DFT results

Hf (0001)–tetragonal zirconia-type HfO2 (101) interface by r2SCAN+rVV10 (remark: this method failed a lab check: a work of adhesion's change between two substrates) -> work of separation (WoS) 2.28 J/m^2, work of adhesion (limited to the metal's work of cohesion) 2.28 J/m^2, θc 86.9 degrees
Cs2EuI4 [I4/mmm, No. 139] by r2SCAN+U -> mean local plus induced spin moment per Eu atom 6.95 μB
Pd6Ga2P [P-62m, No. 189] by r²SCAN -> shear modulus G 47.4 GPa, tensile modulus 130 GPa, Poisson ratio (ν) 0.37, crystal density 10.3 g/cm3, K 172 GPa, universal anisotropy index (5G_V/GR + KV/KR − 6) 1.6
V11Co [Immm, No. 71], -2.4% axial strain in the [001] direction by HSE06 -> computed VBM–CBM gap 0.00 eV
Mg4In3Ga2 [C2/m, No. 12] by r²SCAN -> elastic tensor component C46 -4.9 GPa
AgMgZn4 [P-6, No. 174] by HSE06 -> computed VBM–CBM gap 0.00 eV
Co2HfGe [Fm-3m, No. 225] by r²SCAN -> occupation n_3d per Co atom 7.9, DOS-weighted average of E − EF over occupied Co 3d states -2.17 eV, occupation n_5d per Hf atom 3.3, DOS-weighted average of E − EF over occupied Hf 5d states -3.16 eV, occupation n_4s per Ge atom 1.3, DOS-weighted average of E − EF over occupied Ge 4s states -10.03 eV
Hf2AlC [R3m, No. 160] by PET-OMAD-S (machine-learned potential) -> lowest zone-centre optic mode frequency (negative when imaginary) 134.4 cm^-1
C11H9NO2 [P-1, No. 2] by r2SCAN+rVV10 -> band gap pressure coefficient -181 meV/GPa, computed band-gap deformation potential dE_g/d ln V 2.27 eV, computed V(∂Eg^dir/∂V) 1.89 eV, K 12.6 GPa
InSnBSe5 [P-1, No. 2] by r2SCAN+rVV10 -> enthalpy of formation -0.29 eV per atom
C15H16N2O6 [P21] by r2SCAN+rVV10 -> mh* (⊥ bc plane) 17 m_0, mh* along b 19 m_0
W (110)–NbN (001) interface by r2SCAN+rVV10 -> work of separation (WoS) 3.48 J/m^2, work of adhesion (limited to the metal's work of cohesion) 3.48 J/m^2, θc 96.4 degrees, interfacial separation 2.13 Å
PtS2 [Fd-3m] by HSE06 -> high-frequency dielectric constant 9.75, real part of the refractive index 3.12, n_max − n_min 0.000, optical reflectivity at photon energies below Eg 0.265, electronic polarizability 11.1 Å³ per formula unit
K4CePu3S8 [R-3m, No. 166] by r2SCAN+rVV10 -> average Bader volume of K 21.1 Å^3, average Bader volume of Ce 20.3 Å^3, average Bader volume of Pu 20.9 Å^3, average Bader volume of S 33.2 Å^3
(010)-oriented AgGaTeS surface [Cc, No. 9], top layer GaS, then Te by r2SCAN+rVV10 -> surface energy γ 0.47 J/m^2
amorphous Ge19Se55Te26 by r2SCAN+rVV10 (remark: a learned potential made the glass) -> mass per unit volume 4.658 g/cm3, tensile modulus 16.681 GPa, average number of nearest neighbors per atom 2.400, average nearest-neighbor bond length 2.471 Å, ΔE_form -0.072 eV per atom